Computed values

TiAu9 [C2/m]; r²SCAN; ρλ product along the least favorable axis 21.6 ×10⁻¹⁶ Ω m²
Al4Gd4O11 [Pm, no. 6]; r²SCAN shifted to the HSE06 gap; long-wavelength limit of the optical refractive index n∞ 2.15; optical permittivity ε_opt 4.62; index of refraction at 589 nm 2.27; optical anisotropy Δn in the long-wavelength limit 0.108; birefringence Δn at 589 nm 0.172; direct absorption onset at α = 1 μm⁻¹ 2.54 eV
PuCrNa2S4 [P2/m, no. 10]; r²SCAN; plasma frequency ωp 0.27 eV; rms electron group velocity at EF 1.26 ×10⁵ m/s; ρ0λ product 987 ×10⁻¹⁶ Ω m²; smallest intraband plasma frequency 0.04 eV; largest intraband plasma frequency 0.39 eV; product of resistivity and electron mean free path along the most favourable axis 506 ×10⁻¹⁶ Ω m²
Zn12IrMg6 [R-3, no. 148]; r²SCAN; Ir 5d partial density of states at the Fermi level per eV per Ir atom 0.29; Zn 3d partial density of states at the Fermi level per eV per Zn atom 0.006
AlAu2Ca [Pnma, no. 62]; r²SCAN; shear modulus 29.3 GPa; Young's modulus of elasticity 78.1 GPa; ν 0.33; crystal density 9.36 g/cc; bulk modulus (K) 72.9 GPa; universal anisotropy index A^U 0.74
Ca8SrSb6 [R-3, no. 148], hole transport; r²SCAN with spin–orbit coupling; thermopower at 900 K for a doping level of 1e+18 cm⁻³ 594 uV/K; thermopower at 900 K for a doping level of 1e+19 cm⁻³ 401 uV/K; thermopower at 900 K for a doping level of 1e+20 cm⁻³ 213 uV/K; thermopower at 900 K for a doping level of 1e+21 cm⁻³ 75 uV/K
LaSrBa2O4 [P2/m, no. 10]; r²SCAN; wavelength of the reflectance dip 550 nm; reflectance at the dip 2 %
pyrite-type tin dioxide, strained +1.5% in shear between [110] and [001]; r²SCAN; softest optical mode frequency at q = 0 (negative if unstable) 105.8 cm^-1
C20H22Ag2F12O4S4 [P-1]; r²SCAN+rVV10; energy above the convex hull 264 meV atom⁻¹; cohesion energy 4.45 eV/atom; crystal density 2.16 g/cc
Rh5Ru2V [Fmm2, no. 42]; r²SCAN; DOS at the Fermi level 1.06 per eV per atom
NdAuSb2 [P4/nmm]; r²SCAN+rVV10; ε2^inter(3 eV) 17; ε2^inter(5 eV) 6.9
Ag2Mo3Si5 [P4/nmm, no. 129]; r²SCAN; cell volume per atom 14 Å³ per atom
C8H16CuN8Pt [P-1, no. 2]; r²SCAN+rVV10; density-of-states mass of conduction electrons 7.7 m_e; effective conduction band density of states (300 K) 5.3e+20 cm⁻³; separation between the lowest conduction band and the next one of the same spin 0.69 eV; ΔE from CBM to opposite-spin CBM 0.75 eV; hole effective mass 28 m_e; hole DOS effective mass 11 m_e
BeCsBrCl2 [Cc, no. 9], [100] axis strained uniaxially by -2.4%; MVS; theoretical Eg (direct) 6.583 eV
Al4InAgSe8 [C2, no. 5]; r²SCAN+rVV10; average Bader volume of Ag 22.7 Å^3; average Bader volume of In 20.6 Å^3; average Bader volume of Al 6.4 Å^3; average Bader volume of Se 35.6 Å^3
RbKAsCl6 [P312]; r²SCAN+rVV10; ⟨q_Bader⟩(Rb) 0.89 e; ⟨q_Bader⟩(K) 0.86 e; ⟨q_Bader⟩(As) 1.56 e; ⟨q_Bader⟩(Cl) -0.55 e
Ir12Mg2P7 [P-6, no. 174]; r²SCAN; volume-normalised absorption cross-section of a small spherical particle in water over 400–700 nm 10 μm²/μm³; volume-normalised absorption cross-section of a small spherical particle in water over 700–1350 nm 4.7 μm²/μm³
Sc8CP3Te3 [R-3m]; r²SCAN; DOS at the Fermi level 0.78 per eV per atom
GaTiZr2 [P4/mmm, no. 123]; r²SCAN; slope of ln(magnetic moment) vs. ln(volume) 1.01; bulk modulus (K) 101 GPa
rhombohedral lanthanum gallate [R-3c, no. 167]; r²SCAN; axial thermal expansivity (1/a)(da/dT) at room temperature 6.2 ×10⁻⁶ K⁻¹; thermal expansion coefficient along the b axis at room temperature 6.2 ×10⁻⁶ K⁻¹; axial thermal expansivity αc at room temperature 15.8 ×10⁻⁶ K⁻¹ [experimental value: LaGaO3 (Pnma): linear thermal expansion coefficient = 10.3 10⁻⁶/K; LaGaO3 (orthorhombic, Pnma): linear thermal expansion coefficient = 9 10⁻⁶/K]
Sc6IrO12 [R-3]; r²SCAN (remark: without LO-TO splitting); highest phonon wavenumber at q = 0 (without LO–TO splitting) 757 cm^-1
ZnAgTi [P4/nmm, no. 129]; r²SCAN; ρλ product along the least favorable axis 31.7 ×10⁻¹⁶ Ω m²
LaFe6Sn6 [P6/mmm]; r²SCAN; bulk modulus B0 94 GPa
CdBaPF [P4/nmm, no. 129]; r²SCAN; specific heat capacity at constant volume cV (T = 298 K) 0.314 J/g·K